Computed values

ordered In$_{0.5}$Ga$_{0.125}$Al$_{0.375}$Sb (R3m, rhombohedral), In-site Pb (site 1 of 2), sublattice concentration 1/8 | HSE06 (remark: doubtful: it includes the strain energy of another functional's geometry) | substitution energy 1.27 eV
NiPdCu$_{2}$ intermetallic (Pmmn, orthorhombic) | r2SCAN | field gradient Vzz (Ni) 5.55 ×10²¹ V/m² | field gradient's asymmetry (Ni) 0.65 | quadrupole coupling size (Ni) 21.7 MHz | highest NQR line (Ni) 11.6 MHz | field gradient Vzz (Pd) 2.79 ×10²¹ V/m² | field gradient's asymmetry (Pd) 0.50
ordered CdGe$_{0.5}$Si$_{0.5}$As$_{2}$ (I$\bar{4}$, tetragonal), As-site C, growth conditions most conducive to defect formation | r²SCAN+rVV10 with HSE06 band edges | formation energy with Fermi level in mid gap 2.46 eV
Rb$_{2}$TlLaCl$_{6}$ (rubidium thallium lanthanum chloride) (P2$_{1}$/c, monoclinic) | r²SCAN+rVV10 | field gradient Vzz (Rb) 2.04 ×10²¹ V/m² | field gradient's asymmetry (Rb) 0.99 | quadrupole coupling size (Rb) 6.59 MHz | highest NQR line (Rb) 3.79 MHz | field gradient Vzz (Tl) -3.99 ×10²¹ V/m² | field gradient's asymmetry (Tl) 0.94